First-principles data

## Sc2Sb (P4/nmm)
PET-OMAD-S (machine-learned potential) results
cell volume (6 atoms): 134.2 Å³

## Zr2Ba3S7 (P4_2/mnm)
r2SCAN results
unit cell volume (Z = 4): 1294 Å³

## Hg2Be3Se3Te2 (Cm)
r2SCAN results
volume of the unit cell: 471.4 Å³
number of atoms in the cell: 20

## BiIn4Sb2Se (I-42m)
LDA results
unit-cell volume (16 atoms): 547.3 Å³

## Ba7Cl2F12 (P-6)
r2SCAN results
volume of the conventional unit cell (Z = 1): 408.4 Å³

## NiTbMg (Cmcm)
SevenNet-0 (machine-learned potential) results
unit cell volume: 251.9 Å³
number of atoms in the cell: 12

## ZrTiO4 (P-4m2)
PBE results
volume of the unit cell (6 atoms): 65.19 Å³

## AuYOSe (Cmme)
HSE06 results
cell volume (Z = 4): 300.9 Å³

## Sr2CuTaO6 (C2/m)
r2SCAN results
unit cell volume (20 atoms): 255.0 Å³
volume per atom: 12.75 Å³

## Ag2Ni3Rh (Amm2)
PET-OMat-S (machine-learned potential) results
conventional cell volume: 164.1 Å³
number of atoms in the cell: 12

## MgAg2P2S6 (C2/c)
r2SCAN+rVV10 results
cell volume (44 atoms): 913.0 Å³

## V3Co5 (Cmmm)
PBEsol results
unit cell volume (Z = 2): 174.3 Å³

## InNiCo (P3m1)
PET-OMat-S (machine-learned potential) results
unit cell volume (6 atoms): 83.26 Å³

## TaLaO4 (I4_1/a)
r2SCAN results
volume of the unit cell (24 atoms): 339.5 Å³

## Rh5Ca (P6/mmm)
PET-OMat-S (machine-learned potential) results
cell volume V: 103.0 Å³
number of atoms in the cell: 6
volume per atom: 17.17 Å³

## RbTiVS4 (Cm)
r2SCAN results
cell volume V (Z = 2): 332.5 Å³

## stage-1 RbC8
SevenNet-0 (machine-learned potential) results
unit cell volume: 989.6 Å³
number of formula units Z: 8

## SnNiO2 (P6_3/mmc)
PBEsol results
remark: not the ground state; doubtful
cell volume V (8 atoms): 99.11 Å³

## W4Cu3LiO16 (P1)
r2SCAN results
unit-cell volume (24 atoms): 265.4 Å³

## In2SbO5 (Cmcm)
r2SCAN results
unit cell volume (32 atoms): 468.5 Å³

## Sn2Ta2ZrHf (Fmm2)
HSE06 results
unit cell volume: 501.3 Å³
number of atoms in the cell: 24
volume per atom: 20.89 Å³

## AlCuZn2 (Cmmm)
r2SCAN results
cell volume (Z = 2): 110.3 Å³

## AlPS4 (C2/m)
r2SCAN+rVV10 results
unit cell volume (Z = 4): 489.1 Å³
volume per atom: 20.38 Å³

## BaSr2MgSn2O8 (P-3m1)
rigid-ion Morse (force field) results
volume of the conventional unit cell: 222.8 Å³
number of atoms in the cell: 14

## Sr2GeS4 (Fddd)
r2SCAN results
unit cell volume (56 atoms): 1566 Å³

## Zn3PdRhBa (P-6m2)
r2SCAN results
volume of the unit cell: 115.1 Å³
number of formula units Z: 1

## Y8Si5C (I-4)
PET-OMat-S (machine-learned potential) results
unit cell volume: 650.4 Å³
number of formula units Z: 2

## Mg3Cd2Se2Te3 (Cm)
PBE results
cell volume: 643.3 Å³
number of formula units Z: 2
volume per atom: 32.16 Å³

## BeAg2SiTe3S (P1)
PBEsol results
unit cell volume: 198.3 Å³
number of formula units Z: 1

## AlCr3Y2 (R-3m)
r2SCAN results
remark: doubtful: a missing or small moment may come from starting with too little spin, or none
cell volume (hexagonal axes, 18 atoms): 311.6 Å³
volume per atom: 17.31 Å³

## Al3AgCo (P3m1)
PBE results
cell volume V: 78.03 Å³
number of formula units Z: 1

## Si3B4O12 (P1)
PBE results
cell volume (Z = 1): 523.6 Å³